Simulation summary

crystal, symmetry, functional, remark, result
Zr3C2, "P63/mmc, No. 194", PET-MAD-S 1.6 (machine-learned potential), -, unit-cell volume 160.4 Å³; number of formula units Z 2; volume per atom 16.04 Å³
Sr6SSe3Te2, "C2/m, No. 12", SevenNet-0 (machine-learned potential), -, cell volume V (Z = 2) 793.0 Å³
GaB2P3, "P3m1, No. 156", PBEsol, -, cell volume V (Z = 1) 84.82 Å³
PtGe2, "Pnnm, No. 58", PBE, -, cell volume V (6 atoms) 109.3 Å³; volume per atom 18.21 Å³
gahnite (Al2ZnO4), -, PBE, -, volume of the conventional unit cell (56 atoms) 546.8 Å³
CdHgMn2S4, I-42m, MACE-MPA-0 (machine-learned potential), -, unit cell volume (16 atoms) 385.3 Å³
InAl4As2Sb3, "Cm, No. 8", HSE06, -, conventional cell volume 550.0 Å³; number of formula units Z 2
H3SeBr, "R3m, No. 160", r²SCAN+D3(BJ), doubtful: it relaxed to a cell whose proportions differ from the given one's by over 8%, "conventional cell volume (hexagonal axes, Z = 3) 240.7 Å³"
wurtzite-derived Mg2PN3, -, r2SCAN, -, unit cell volume (24 atoms) 258.7 Å³; volume per atom 10.78 Å³
GaTe, "R3m, No. 160", LDA, -, conventional cell volume (hexagonal axes) 344.8 Å³; number of formula units Z 6
Zr4GaGeC2, P-6m2, MS-B86bl, -, volume of the conventional unit cell (8 atoms) 134.2 Å³; volume per atom 16.77 Å³
bixbyite-type Yb2S3, -, r2SCAN, -, cell volume V (80 atoms) 1973 Å³
Ni3Cu2Be4In, "P4/nmm, No. 129", r2SCAN, -, volume of the unit cell (20 atoms) 221.2 Å³
Y2NiCu, "Amm2, No. 38", MACE-MPA-0 (machine-learned potential), -, unit cell volume 168.3 Å³; number of atoms in the cell 8; volume per atom 21.04 Å³
Mg3S2Se, Cc, r2SCAN, -, unit cell volume 569.2 Å³; number of atoms in the cell 24
ScSb3Se3Te3, "Pm, No. 6", r²SCAN+rVV10, -, volume of the unit cell 295.4 Å³; number of formula units Z 1